Calculated properties

When amorphous Si20Sb6Se74 is calculated with r²SCAN+rVV10 (remark: a learned potential made the glass), the volumetric mass density is 3.783 g/cm³, the elastic modulus (E) is 11.638 GPa, the average coordination number Z is 2.480, the average bond length is 2.360 Å and the ΔEf is -0.253 eV per atom.
When MgMn4Sn [F-43m] is calculated with DFT (r2SCAN), the ρ_calc is 7.654 g/cm³, the mean distance to the closest neighbouring atom is 2.541 Å, the lattice parameter a is 6.803 Å and the average of the 6 shortest interatomic distances from the Mn site is 2.405 Å.
When TaNi4H4 [I4/m] is calculated with DFT-PBEsol, the ρ_calc is 10.35 g/cm³, the ΔE vs. competing phases is 45 meV atom⁻¹ and the DOS(EF) is 0.60 per eV per atom.
When Mn2Ni3Si3 [P21/m] is calculated with DFT (r2SCAN), the ρ_calc is 6.37 g/cm³, the ΔE vs. competing phases is 51 meV atom⁻¹, the cohesive energy Ec is 4.77 eV per atom and the DOS(EF) is 0.29 per eV per atom.